Simulation summary

| formula | symmetry | method | remark | result |
|---|---|---|---|---|
| fcc Sb | - | vdW-DF-C09 | - | volume of the unit cell (4 atoms) 108.5 Å³; volume per atom 27.13 Å³ |
| SbFeO$_3$ | Pm, no. 6 | r²SCAN | not the ground state | unit-cell volume 67.65 Å³; number of formula units Z 1 |
| TaW2SiGe5 | Cm | PET-MAD-S 1.6 (machine-learned potential) | - | unit cell volume (Z = 2) 271.6 Å³; volume per atom 15.09 Å³ |
| Mn$_3$(PO$_4$)$_2$ | P2$_1$/c, no. 14 | r2SCAN+rVV10 | - | unit cell volume (26 atoms) 312.3 Å³ |
| La$_2$CeYN$_4$ | P2/m, no. 10 | r²SCAN | - | cell volume 134.2 Å³; number of formula units Z 1 |
| In$_2$TeSe$_4$ | C2/m, no. 12 | r2SCAN+rVV10 | - | unit cell volume (Z = 2) 401.5 Å³ |
| InAl$_3$AsSb$_3$ | Pmm2, no. 25 | r²SCAN | - | unit-cell volume (8 atoms) 232.3 Å³; volume per atom 29.04 Å³ |
| PbGa$_2$ | I4/mmm, no. 139 | PET-OMat-S (machine-learned potential) | - | unit cell volume 141.9 Å³; number of formula units Z 2 |
| AgRh(CO$_3$)$_2$ | P-3c1, no. 165 | r2SCAN+D4 | - | volume of the conventional unit cell 228.0 Å³; number of formula units Z 2 |
| CdBe2Se3 | Fdd2 | r2SCAN+rVV10 | - | unit cell volume (96 atoms) 1951 Å³ |
| Na$_2$TaAsO$_6$ | Fm-3m, no. 225 | r²SCAN | - | cell volume V 430.0 Å³; number of formula units Z 4 |
| Cs$_2$MgH$_4$ | C2/m, no. 12 | r2SCAN+rVV10 | - | volume of the unit cell (28 atoms) 637.0 Å³ |
| FrBa$_2$BiAt$_2$ | P-3m1, no. 164 | r2SCAN+rVV10 | - | volume of the conventional unit cell (Z = 1) 310.9 Å³ |
| rhombohedral Tl₂CaMnCl₆ (thallium calcium manganese chloride) | R3̄ | r2SCAN+U+rVV10 | - | volume of the conventional unit cell (hexagonal axes, 30 atoms) 804.0 Å³ |
| Li$_2$NiF$_4$ | Pbam, no. 55 | r2SCAN+U | - | unit cell volume 137.3 Å³; number of formula units Z 2 |
| Ag$_3$Al | I4/mmm, no. 139 | r²SCAN | - | cell volume V (Z = 2) 133.1 Å³; volume per atom 16.63 Å³ |
| Cs2CaMnF6 | Fm-3m | r2SCAN+U | - | cell volume 690.8 Å³; number of formula units Z 4 |
| PdTe | Cmcm, no. 63 | GGA-PBEsol | - | unit cell volume 168.1 Å³; number of formula units Z 4 |
| Ti$_2$Si | I4/mcm, no. 140 | r2SCAN-L | - | volume of the conventional unit cell (Z = 4) 184.9 Å³ |
| PbFe$_{12}$O$_{19}$ | P6$_3$/mmc, no. 194 | B3LYP | - | cell volume V (Z = 2) 708.5 Å³; volume per atom 11.07 Å³ |
| Cs$_2$ScAgH$_6$ | Fm-3m, no. 225 | PET-MAD-S 1.6 (machine-learned potential) | - | unit cell volume 655.6 Å³; number of atoms in the cell 40 |
| InS | P6$_3$/mmc, no. 194 | GGA-PBE | - | volume of the conventional unit cell (Z = 2) 92.47 Å³ |
| Hf$_2$ZrTiN$_4$ | P2/m, no. 10 | LAK | - | volume of the unit cell 92.08 Å³; number of formula units Z 1 |
| SrMg$_2$Si$_2$ | I4/mmm, no. 139 | r²SCAN | - | volume of the conventional unit cell 225.5 Å³; number of atoms in the cell 10; volume per atom 22.55 Å³ |
| Sc$_3$AgGa$_2$ | P4/mmm, no. 123 | HSEsol | - | unit-cell volume (Z = 1) 112.0 Å³; volume per atom 18.66 Å³ |
| Ni3Cu | Pm-3m | r²SCAN | - | unit-cell volume (Z = 1) 42.76 Å³ |
| Sn$_3$HgPb$_2$S$_6$ | P-31m, no. 162 | r²SCAN | - | unit cell volume (12 atoms) 299.0 Å³; volume per atom 24.92 Å³ |
| MnSbO$_4$ | P-1, no. 2 | r2SCAN+rVV10 | - | cell volume 130.2 Å³; number of formula units Z 2 |
| CdZn$_2$Te$_3$ | Imm2, no. 44 | r2SCAN+rVV10 | - | cell volume 361.4 Å³; number of formula units Z 2; volume per atom 30.12 Å³ |
| C$_7$H$_9$NO$_2$S | P1, no. 1 | r2SCAN+D3(BJ) | doubtful: the cell isn't fully relaxed | unit cell volume 377.4 Å³; number of atoms in the cell 40 |
| NbPd$_6$Au$_5$ | Cmmm, no. 65 | r²SCAN | - | conventional cell volume (Z = 2) 386.2 Å³ |
| MnCr$_3$Al$_4$B$_4$ | Cm, no. 8 | GGA-PBEsol | - | unit-cell volume (Z = 2) 269.3 Å³; volume per atom 11.22 Å³ |